DFT results

According to DFT-r2SCAN, TlNi2S2 [I4/mmm] has a single-axis rms displacement u_rms (Tl, 298 K) of 0.186 angstrom, a single-axis rms displacement u_rms (Ni, 298 K) of 0.121 angstrom and a single-axis rms displacement u_rms (S, 298 K) of 0.116 angstrom.
According to DFT-r2SCAN, Na2Cu2ZrSe4 [C2/m] has a reflectance at 450 nm of 26 %, a reflectance at 550 nm of 32 %, a reflectance at 633 nm of 39 % and a reflectance at 650 nm of 39 %.
According to DFT-r2SCAN, NbMn2B4 [Immm] has a logarithmic volume derivative of the magnetic moment of 1.34 and a bulk modulus B of 253 GPa.
At the DFT-r2SCAN level, Zr9S2 [I4_1/amd] (remark: without LO-TO splitting) shows an ω_max(Γ) of 358 cm-1.
At the PET-OMat-S (machine-learned potential) level, Ga2Te3 [I4_1md] shows a formation energy per atom of -0.32 eV atom⁻¹. In experiments on Ga2Te3 (F-43m), the formation enthalpy is -199 kJ/mol (298 K, calorimetry).
According to DFT-r2SCAN, Sc2TiO5 [C2/m] has a ρ_calc of 3.73 g/cm^3 and a cohesive energy of the solid of 6.97 eV atom⁻¹.
According to HISS, LaPt2Zn2 [P4/mmm] has a calculated energy gap of 0.00 eV.
At the DFT-r2SCAN level, Y5CuZn4 [P4/mmm] shows a L* value of 74, an a* value of 0.00, a CIE 1976 b* coordinate of 2 and a CIELAB chroma of 2.